Computed values

We ran DFT-r2SCAN on Pd₃Cu₂₁Ag₂Au₁₀ (Pmmm, No. 47) and found that its heat of formation is -0.06 eV per atom.

When Mo₂Re₂S₅Se₃ (Pm, No. 6) is calculated with r2SCAN+rVV10+SOC (remark: doubtful: it includes the strain energy of another functional's geometry), the heat of formation is -0.64 eV per atom.

When ReIr₃ (P6₃/mmc, No. 194) is calculated with DFT-HSE06, the heat of formation is -0.16 eV per atom.

When NaAsSe₃ (P2₁, No. 4) is calculated with r2SCAN+rVV10, the heat of formation is -0.42 eV per atom.

When AgHgSBr (Pmma) is calculated with r2SCAN+rVV10, the heat of formation is -0.36 eV per atom.

When a random alloy of Ti3Si0.214Ge0.786C2 (P63/mmc) is calculated with DFT-r2SCAN, the heat of formation is -0.95 eV per atom.

When C₁₀H₁₂Cl₂N₄O₂Zn (P1̄, No. 2) is calculated with r2SCAN+rVV10, the heat of formation is -0.31 eV per atom.

When Sr₇H₁₂Br₂ (P6̄, No. 174) is calculated with DFT-r2SCAN, the heat of formation is -0.94 eV per atom.

When HfPdAs (P-62m) is calculated with DFT-r2SCAN, the heat of formation is -0.83 eV per atom.

When cobalt fluoride (CoF₂) (Pbcn, No. 60) is calculated with r2SCAN+U, the heat of formation is -2.35 eV per atom. When CoF2 (tetragonal, P42/mnm) is measured, the formation enthalpy is -671.5 kJ/mol (298 K).

We ran r2SCAN+rVV10 on CsHgBrCl2 (P4/mmm) and found that its heat of formation is -1.38 eV per atom.

We ran r2SCAN+rVV10 on CaRhBi₃ (Amm2, No. 38) and found that its heat of formation is -0.39 eV per atom.